First-principles data

According to rVV10, ZrHf2TeS4Se in Cm, no. 8 has a conventional cell volume (18 atoms) of 453.5 Å³ and a volume per atom of 25.19 Å³.

At the PBE level, NaAlTe2 in I4/mcm shows a conventional cell volume of 474.5 Å³ and a number of atoms in the cell of 16.

According to HISS, MgCu2-type Al2La has a conventional cell volume of 540.8 Å³, a number of formula units Z of 8 and a volume per atom of 22.53 Å³.

At the r2SCAN+rVV10 level, orthorhombic FeLaO3 shows a conventional cell volume (Z = 4) of 240.4 Å³ and a volume per atom of 12.02 Å³.

At the BLYP level, intermetallic TaW4Nb in P-3m1, no. 164 shows a conventional cell volume of 103.7 Å³ and a number of formula units Z of 1.

According to r2SCAN, Na2Cu4S3 (sodium copper sulfide) in C2/m, no. 12 has a conventional cell volume (36 atoms) of 587.9 Å³.

According to r2SCAN, Tl3LiSb2S6 in C2/m, no. 12 has a conventional cell volume (Z = 2) of 572.4 Å³.

According to PET-OMat-S (machine-learned potential), Al3PAsSb in Cm, no. 8 has a conventional cell volume of 294.8 Å³ and a number of formula units Z of 2.

At the HSEsol level, KLiMgTe2 (potassium lithium magnesium telluride) in I-4m2, no. 119 shows a conventional cell volume of 301.9 Å³ and a number of formula units Z of 2.

At the HISS+SOC level, AlB2-type TaB2 shows a conventional cell volume (Z = 1) of 26.89 Å³.

According to r2SCAN, TaLaN2O in P3_221, no. 154 has a conventional cell volume of 199.7 Å³ and a number of formula units Z of 3.

At the PBEsol level, InSb (indium antimonide) in P6_3/mmc, no. 194 shows a conventional cell volume of 111.2 Å³, a number of formula units Z of 2 and a volume per atom of 27.80 Å³.

At the r2SCAN+U level, NiGe2O5 in P63/mmc shows a conventional cell volume (16 atoms) of 166.7 Å³.

At the PBEsol level, Sc10Ti13N27 (scandium titanium nitride) in C2/m, no. 12 shows a conventional cell volume (100 atoms) of 1079 Å³.

At the r2SCAN level, intermetallic RhCuAl in F-43m, no. 216 shows a conventional cell volume (Z = 4) of 179.4 Å³.

According to r2SCAN, BaAg2SnSe4 (barium silver tin selenide) in I-4, no. 82 has a conventional cell volume (Z = 2) of 450.1 Å³ and a volume per atom of 28.13 Å³.